Simulation summary

Cu4CdCaO6 in Pmm2, (100)-plane biaxial strain: +3%, cell clamped out of plane / PET-OMAD-S (machine-learned potential) / lowest optical phonon at the zone centre (negative if imaginary) 65.55 cm⁻¹
MgSr2H6 in P-3m1, (10-10) facet, H-terminated, with Sr beneath, from the bulk band edges / r²SCAN / surface ionization energy 3.22 eV
Rh2CaGeSi in P4/nmm / r²SCAN / states at the Fermi level per eV per atom of its element (Ca 3d) 0.34 / states at the Fermi level per eV per atom of its element (Rh 4d) 0.35 / states at the Fermi level per eV per atom of its element (Ge 4s) 0.040 / states at the Fermi level per eV per atom of its element (Ge 4p) 0.45 / states at the Fermi level per eV per atom of its element (Si 3p) 0.29
Bi8Te3 in R-3m / r²SCAN / calculated band gap 0.00 eV
C32H24Cl2Cu2N4O6 in P-1 / r2SCAN+rVV10 / electron density of states mass 13 m_e / effective density of conduction states at 300 K 1.1e+21 per cm³ / distance to the next conduction band of its spin 0.01 eV / distance to the conduction bottom of the other spin 0.56 eV / hole mass 46 m_e / hole density of states mass 8.1 m_e
TlSr2LaS4 in P2/m / r2SCAN+rVV10 / mean electron effective mass 0.59 electron masses
phi-In2Ag in I4/mcm, ε_[110] = +0.5%, uniaxial / HSE / calculated band gap 0.00 eV [observed: unstrained In2Ag (C16, I4/mcm): band gap = 0 eV (a metal, no gap)]
GaRuSc in Imma / optB88-vdW / calculated band gap 0.00 eV
Ga2Mn2YC in P4/mmm / r²SCAN / states at the Fermi level per eV per atom of its element (Y 4d) 0.38 / states at the Fermi level per eV per atom of its element (Mn 3d) 0.44 / states at the Fermi level per eV per atom of its element (Ga 4s) 0.051 / states at the Fermi level per eV per atom of its element (Ga 4p) 0.15 / states at the Fermi level per eV per atom of its element (C 2p) 0.18
Sn3AgSr2 in Cm / r²SCAN / colour CIELAB (L*) 79 / colour CIELAB (a*) -1 / colour CIELAB (b*) -2 / colour CIELAB (C*) 2
AlAgGeO4 in I-4, (001)-plane biaxial strain: +2.4%, cell clamped out of plane / HLE17 / calculated smallest direct gap 1.968 eV
AlSc2Ge2 in P4/mbm / r²SCAN / unscreened plasma energy of free electrons 3.05 eV / least unscreened plasma energy over polarisations 2.91 eV / lowest plasmon 16.49 eV / sunlight absorbed by an opaque piece 47 % / daylight through a 10 nm film 17 % / width of hyperbolic range 0.00 eV